Formula & Space group & Theory & Result \\
\hline
C18H26N2O20Yb2 & P-1 & r2SCAN+rVV10 & C24 -2.0 GPa; C25 -0.4 GPa; C26 4.3 GPa; C34 -11.2 GPa; C35 14.1 GPa; C36 -1.2 GPa \\
C6H22Cl4N2Sn & P-1 & r2SCAN+rVV10 & C45 0.5 GPa; C46 1.1 GPa; C56 0.1 GPa \\
Pd2Cu3 & C2/m & r²SCAN & C46 -7.1 GPa \\
PdB2S4O16 & P-1 & r2SCAN+rVV10 & C11 32.0 GPa; C12 10.0 GPa; C13 17.3 GPa; C22 91.9 GPa; C23 35.6 GPa; C33 69.2 GPa \\
CaZr3N4 & P63/mmc & r²SCAN & C11 419 GPa; C12 115 GPa; C13 106 GPa; C33 410 GPa; C44 128 GPa \\
La2CoPdO6 & P21/c & r2SCAN+U & C46 5.3 GPa \\
CaAg8Te6 & R-3 & r2SCAN+rVV10 & C11 49.2 GPa; C12 30.0 GPa; C13 17.8 GPa; C33 46.9 GPa; C44 9.0 GPa; C14 2.2 GPa \\
Pt2SnBi & Pmmn & r²SCAN & C11 160 GPa; C12 90.8 GPa; C13 116 GPa; C22 237 GPa; C23 89.2 GPa; C33 158 GPa \\
Li2Tm3Ge3 & Cmcm & r²SCAN & C11 149 GPa; C12 46.3 GPa; C13 30.1 GPa; C22 73.4 GPa; C23 42.4 GPa; C33 171 GPa \\
V6PdSb & Pm-3 & r²SCAN & C11 260 GPa; C12 71.1 GPa; C44 62.3 GPa \\
Co2VS3 & P21/m & r2SCAN+rVV10 & C46 23.2 GPa \\
Y3Ag2Si4 & C2/m & r²SCAN & C11 158 GPa; C12 66.0 GPa; C13 54.2 GPa; C22 181 GPa; C23 67.8 GPa; C33 179 GPa \\
Ga4SnS7 & Pmn21 & r²SCAN & C44 15.7 GPa; C55 20.7 GPa; C66 16.2 GPa \\
Ba(OCN)I & Pnma & r²SCAN & C11 43.4 GPa; C12 19.4 GPa; C13 19.0 GPa; C22 47.2 GPa; C23 23.0 GPa; C33 56.9 GPa \\
Ca3Mg4Au4 & Immm & r²SCAN & C44 17.0 GPa; C55 20.2 GPa; C66 37.3 GPa \\
NbIrSe4 & Pmn21 & r2SCAN+rVV10 & C44 4.2 GPa; C55 19.2 GPa; C66 47.1 GPa \\
RhPt2Bi4 & C2/m & r²SCAN & C46 12.3 GPa \\
TiNbVAl & F-43m & r²SCAN & C11 185 GPa; C12 103 GPa; C44 93.5 GPa \\
V2Ni5Pt5 & C2/m & r²SCAN & C44 132 GPa; C55 123 GPa; C66 133 GPa; C15 -1.5 GPa; C25 9.0 GPa; C35 -13.4 GPa \\
Mg2PdAg & P4/mmm & r²SCAN & C11 106 GPa; C12 73.6 GPa; C13 74.5 GPa; C33 93.9 GPa; C44 56.7 GPa; C66 51.6 GPa \\
Ba8Pt3Au & R-3m & r2SCAN+rVV10 & C11 33.5 GPa; C12 13.1 GPa; C13 9.1 GPa; C33 16.3 GPa; C44 4.1 GPa; C14 1.5 GPa \\
MnRhPd6 & C2/m & r²SCAN & C44 95.7 GPa; C55 55.7 GPa; C66 91.8 GPa; C15 -23.6 GPa; C25 -1.0 GPa; C35 26.3 GPa \\
KGeON & Pca21 & r²SCAN & C44 26.7 GPa; C55 61.0 GPa; C66 18.1 GPa \\
BaSn2F6 & C2/c & r²SCAN & C11 31.2 GPa; C12 29.9 GPa; C13 16.7 GPa; C22 67.9 GPa; C23 19.7 GPa; C33 65.6 GPa \\